Q: What does HSE06 give for Cr₂NiAg [P4/mmm] (remark: doubtful: it includes the strain energy of another functional's geometry)?
A: The ΔEf is 0.40 eV atom⁻¹.

Task: estimate the SCAN result for Sr₃YAlNb₄SiO₁₄ [P2₁].
Answer: ΔEf -3.11 eV atom⁻¹

Q: What does OFR2 give for KSeO₄ [P1̄]?
A: The ΔEf is -0.95 eV atom⁻¹.

Task: estimate the LDA result for hexagonal Pd₂Ge.
Answer: ΔEf -0.58 eV atom⁻¹

Task: estimate the r2SCAN result for TiTaSi [Fddd].
Answer: ΔEf -0.68 eV atom⁻¹

Q: What does r2SCAN give for NaCa₃Si₂N₅ [C2/c]?
A: The ΔEf is -1.26 eV atom⁻¹.

Task: estimate the r2SCAN+rVV10 result for Pd5IrTe12 [C2/m].
Answer: ΔEf -0.32 eV atom⁻¹

Task: estimate the r2SCAN+U result for SrFe₂O₅ [Pm].
Answer: ΔEf -1.76 eV atom⁻¹

Q: What does AM05 give for La₃FeNiAu₂ [Cm] (remark: not the ground state; doubtful: it includes the strain energy of another functional's geometry)?
A: The ΔEf is -0.38 eV atom⁻¹.

Task: estimate the r2SCAN+rVV10 result for PbMgSn₂S₄ [Cmmm] (remark: doubtful: it includes the strain energy of another functional's geometry).
Answer: ΔEf -0.81 eV atom⁻¹

Task: estimate the r2SCAN+U result for CsV(SO4)2 [R-3].
Answer: ΔEf -1.99 eV atom⁻¹

Q: What does OFR2 give for WCo₅ [Cmmm] (remark: doubtful: it includes the strain energy of another functional's geometry)?
A: The ΔEf is 0.04 eV atom⁻¹.

Q: What does HSE06 give for CoGaSn [F4̄3m] (remark: doubtful: it includes the strain energy of another functional's geometry)?
A: The ΔEf is 0.08 eV atom⁻¹.

Task: estimate the r2SCAN result for Y₄MgRh₂Cu [P4/mmm].
Answer: ΔEf -0.48 eV atom⁻¹

Q: What does r2SCAN give for ScIn₃O₃ [P3]?
A: The ΔEf is -1.97 eV atom⁻¹.

Task: estimate the r2SCAN result for LaHfZn₂ [P4/mmm].
Answer: ΔEf -0.22 eV atom⁻¹

Task: estimate the r2SCAN result for YNi₉Si₃ [C2/m].
Answer: ΔEf -0.47 eV atom⁻¹

Q: What does MACE-MPA-0 (machine-learned potential) give for SnC₂N₄ [Pn3̄m]?
A: The ΔEf is 0.21 eV atom⁻¹.

Q: What does r2SCAN give for Sc₃MgGa₁₂ [P4/mmm]?
A: The ΔEf is -0.38 eV atom⁻¹.

Q: What does r2SCAN+D4 give for InGa3S4 [R3m] (remark: doubtful: it includes the strain energy of another functional's geometry)?
A: The ΔEf is -0.77 eV atom⁻¹.

Q: What does r2SCAN+U give for NiCoRhO4 [P4122]?
A: The ΔEf is -1.16 eV atom⁻¹.

Q: What does r2SCAN give for Fe20Al3B6 [Fm-3m]?
A: The ΔEf is -0.19 eV atom⁻¹.

Q: What does r2SCAN+U give for SrAcFeReO₆ [P4/mmm]?
A: The ΔEf is -2.61 eV atom⁻¹.

Task: estimate the LDA result for orthorhombic EuF₃.
Answer: ΔEf -3.95 eV atom⁻¹
When it is measured, the formation enthalpy is -1584.1 kJ/mol (orthorhombic, 298.15 K).

Task: estimate the r2SCAN+rVV10 result for KTlReCl₆ [P3̄1c].
Answer: ΔEf -1.31 eV atom⁻¹

Q: What does r2SCAN give for orthorhombic Mo₂C?
A: The ΔEf is -0.13 eV atom⁻¹.
As measured, it has a formation enthalpy of -52.3 kJ/mol, or -0.181 eV/atom (orthorhombic, 298 K).

Task: estimate the r2SCAN+rVV10 result for PdIn₂GeTe₅ [P2₁].
Answer: ΔEf -0.30 eV atom⁻¹

Q: What does r2SCAN give for Ti₂PtAl₃ [Cmmm]?
A: The ΔEf is -0.72 eV atom⁻¹.

Q: What does r2SCAN give for YPdAuSn [F4̄3m]?
A: The ΔEf is -0.78 eV atom⁻¹.

Task: estimate the r2SCAN result for HoNiSb [F-43m].
Answer: ΔEf -1.02 eV atom⁻¹

Task: estimate the r2SCAN+rVV10 result for C₄H₆O₆ [P2₁].
Answer: ΔEf -0.86 eV atom⁻¹

Q: What does PBEsol+D3(BJ)-ATM give for Ce2O2Cl5 [Cmmm]?
A: The ΔEf is -2.14 eV atom⁻¹.